First-principles data

BaOs2P2 (I4/mmm) / r2SCAN / incompressibility 105 GPa
trigonal Sn3Ge3Se5Te (P3m1) / HSE06 / calculated widest band gap in the vicinity of the Fermi level 0.383 eV / calculated HOMO-LUMO gap 0.383 eV
film of ScSb(100) on AgCoO2(10-10) / r2SCAN+rVV10 / shortest nearest-neighbor distance across the interface 1.98 Å / potential step due to the interface dipole -0.594 eV
tetragonal IrAuGa (P4mm) / r2SCAN / density 16.68 g cm⁻³ / energy relative to competing phases 139 meV/atom / energy of cohesion 4.62 eV atom⁻¹ / density of states at the Fermi energy 0.31 per eV per atom
orthorhombic SbO(AsO4) (P212121) / r2SCAN / hole effective mass along the a axis 2.7 m_0 / hole effective mass along b 38 m_0
hexagonal K2Ag (P6/mmm) / r2SCAN / bulk resistivity times mean free path along the axis where the product is largest 29.7 ×10⁻¹⁶ Ω m²
monoclinic LSO (P21/c) / r2SCAN shifted to the HSE06 gap / direct optical absorption onset E_onset at 1 μm⁻¹ 6.69 eV / calculated onset energy in excess of the band gap Eg 0.35 eV / direct optical absorption onset E_onset at 10 μm⁻¹ 7.52 eV / α_direct at λ = 589 nm 0.00 per μm / maximum theoretical PV efficiency for a 0.5-micrometer-thick absorber (direct absorption only) 0.0 %
Li6NBr3 (Ibca), Li vacancy, site 16f at 0.11 0.11 0.46 / r2SCAN with HSE06 band edges / unpaired-spin count for q = 0 1 / unpaired-spin count for q = -1 0.00
triclinic C9H13N5O3 (P-1) / r2SCAN+rVV10 / E_hull 132 meV/atom / energy of cohesion 4.75 eV atom⁻¹ / density 1.56 g cm⁻³
monoclinic Eu2GeSe4 (P21) / r2SCAN+rVV10 / saturation magnetization 0.86 T
zinc-blende gallium phosphide (F-43m), O_P-S_P / HSE06 / metastable (2+/1+) level relative to the valence band maximum 1.10 eV / metastable (2+/1+) level's depth below the conduction band minimum 1.13 eV
BaGa(BO3)F2 (P63/m) / derived from r2SCAN and from the RPA on formation and cohesion (on r2SCAN's orbitals) / RPA correction to the DFT formation energy -0.003 eV atom⁻¹